{"compound": "RhTa2Hf2", "space_group": "I4/mmm, No. 139", "method": "r2SCAN", "ρ [g/cm³]": 14.91, "ΔE vs. competing phases [meV per atom]": 18, "crystal binding energy relative to isolated atoms [eV per atom]": 7.19, "total DOS at the Fermi energy [per eV per atom]": 0.93}
{"compound": "MgMnAs", "space_group": "P4/nmm", "method": "r2SCAN", "ρ [g/cm³]": 4.93}
{"compound": "InZn2AgS4", "space_group": "I-4, No. 82", "method": "r2SCAN", "ρ [g/cm³]": 4.57, "ΔE vs. competing phases [meV per atom]": 13, "crystal binding energy relative to isolated atoms [eV per atom]": 3.27}
{"compound": "Cu3AuSc4", "space_group": "P4/mmm, No. 123", "method": "r2SCAN", "ρ [g/cm³]": 6.691, "average nearest-neighbour interatomic distance [Å]": 2.825, "unit-cell parameter a [Å]": 4.626, "length of lattice vector c [Å]": 6.580, "mean bond length between the Cu site and its 8 nearest neighbours [Å]": 2.829}
{"compound": "CuAg", "space_group": "I4_1/amd, No. 141", "experiment": "CuAg (amorphous): density = 9.75 g/cm³ (metallic glass)", "method": "r2SCAN", "ρ [g/cm³]": 9.861, "average nearest-neighbour interatomic distance [Å]": 2.707, "unit-cell parameter a [Å]": 3.828, "length of lattice vector c [Å]": 7.878, "mean bond length between the Ag site and its 12 nearest neighbours [Å]": 2.733}
{"compound": "glassy Nb2O5/TiO2-doped GeO2 (14.9 mol% Nb2O5 and 5.7 mol% TiO2)", "method": "r2SCAN+rVV10", "remark": "a learned potential made the glass", "mass density [g/cm³]": 3.891, "modulus of elasticity in tension [GPa]": 54.983, "⟨CN_cation⟩": 4.505, "bond length (mean) [Å]": 1.818, "energy of formation ΔE_f [eV per atom]": -2.110}
{"compound": "melt-quenched amorphous B23Co69Ga8", "method": "r2SCAN", "remark": "a learned potential made the glass", "mass density [g/cm³]": 8.226, "average atomic coordination": 12.06, "bond length (mean) [Å]": 2.403, "energy of formation ΔE_f [eV per atom]": 0.002}
{"compound": "CuAu3", "space_group": "Pm-3m, No. 221", "system": "+2% isotropic strain within the (110) plane", "method": "r2SCAN", "ρ [g/cm³]": 16.56, "average nearest-neighbour interatomic distance [Å]": 2.773, "shortest center-to-vertex distance in the Au coordination polyhedron [Å]": 2.773, "largest Au–ligand distance in the first coordination shell [Å]": 2.893, "(110) out-of-plane strain [%]": -2.241}
{"compound": "glassy Ge33S67", "method": "r2SCAN+rVV10", "remark": "a learned potential made the glass", "mass density [g/cm³]": 2.70}
{"compound": "CuAu-ordered GaInSb2", "method": "r2SCAN+rVV10", "ρ [g/cm³]": 5.63, "ΔE vs. competing phases [meV per atom]": 18, "crystal binding energy relative to isolated atoms [eV per atom]": 2.99}
{"compound": "MoZn3O5", "space_group": "P1, No. 1", "method": "r2SCAN", "ρ [g/cm³]": 5.66, "ΔE vs. competing phases [meV per atom]": 72, "crystal binding energy relative to isolated atoms [eV per atom]": 4.43}
{"compound": "Rh2O3(II)-type Ga2O3", "experiment": "Ga2O3 (α, R-3c): density = 6480 kg/m³", "method": "PBEsol", "ρ [g/cm³]": 6.593, "average nearest-neighbour interatomic distance [Å]": 1.942, "unit-cell parameter a [Å]": 7.355, "b [Å]": 5.013, "length of lattice vector c [Å]": 5.122, "mean Ga–neighbor distance (6 nearest neighbors) [Å]": 2.011}
{"compound": "Hf3Zr", "space_group": "P63/mmc", "method": "r2SCAN", "ρ [g/cm³]": 11.49, "ΔE vs. competing phases [meV per atom]": 17, "crystal binding energy relative to isolated atoms [eV per atom]": 6.19, "total DOS at the Fermi energy [per eV per atom]": 0.63}
{"compound": "NiNb2Si2", "space_group": "Immm, No. 71", "method": "r2SCAN", "ρ [g/cm³]": 7.07, "ΔE vs. competing phases [meV per atom]": -36, "crystal binding energy relative to isolated atoms [eV per atom]": 6.14, "total DOS at the Fermi energy [per eV per atom]": 0.24}
{"compound": "amorphous Bi55Pb45 oxide", "method": "r2SCAN+rVV10", "remark": "a learned potential made the glass; the cells have voids", "mass density [g/cm³]": 8.23}
{"compound": "BeOsKH7", "space_group": "C2, No. 5", "method": "r2SCAN", "ρ [g/cm³]": 4.20, "ΔE vs. competing phases [meV per atom]": -2, "crystal binding energy relative to isolated atoms [eV per atom]": 3.10}
{"compound": "Ga2FeMn", "space_group": "I-4m2, No. 119", "method": "r2SCAN", "ρ [g/cm³]": 7.74, "ΔE vs. competing phases [meV per atom]": 58, "crystal binding energy relative to isolated atoms [eV per atom]": 3.52, "total DOS at the Fermi energy [per eV per atom]": 0.51}
{"compound": "Co3Zr3Ge2P", "space_group": "P-62m, No. 189", "method": "r2SCAN", "ρ [g/cm³]": 7.62, "ΔE vs. competing phases [meV per atom]": 59, "crystal binding energy relative to isolated atoms [eV per atom]": 5.49, "total DOS at the Fermi energy [per eV per atom]": 0.44}
{"compound": "Sc8C3As2", "space_group": "C2/m", "method": "r2SCAN", "ρ [g/cm³]": 3.61}
{"compound": "amorphous Hf50Ti33W17 oxide", "method": "r2SCAN+rVV10", "remark": "a learned potential made the glass", "mass density [g/cm³]": 7.01}
{"compound": "amorphous In81Hf19 oxide", "method": "r2SCAN+rVV10", "remark": "a learned potential made the glass", "mass density [g/cm³]": 7.392, "modulus of elasticity in tension [GPa]": 119.740, "⟨CN_cation⟩": 5.797, "bond length (mean) [Å]": 2.150, "energy of formation ΔE_f [eV per atom]": -2.200}
{"compound": "In23EuAs8Se23Br", "space_group": "Cm, No. 8", "method": "r2SCAN+rVV10", "ρ [g/cm³]": 5.32, "ΔE vs. competing phases [meV per atom]": 44, "crystal binding energy relative to isolated atoms [eV per atom]": 3.32}
{"compound": "Sc3SbO", "space_group": "Pm-3m, No. 221", "method": "r2SCAN+rVV10", "ρ [g/cm³]": 5.27, "ΔE vs. competing phases [meV per atom]": 214, "crystal binding energy relative to isolated atoms [eV per atom]": 5.30, "total DOS at the Fermi energy [per eV per atom]": 1.04}
{"compound": "HgW2S4", "space_group": "R32", "method": "r2SCAN+rVV10", "ρ [g/cm³]": 8.22, "ΔE vs. competing phases [meV per atom]": 33, "crystal binding energy relative to isolated atoms [eV per atom]": 5.02, "total DOS at the Fermi energy [per eV per atom]": 0.08}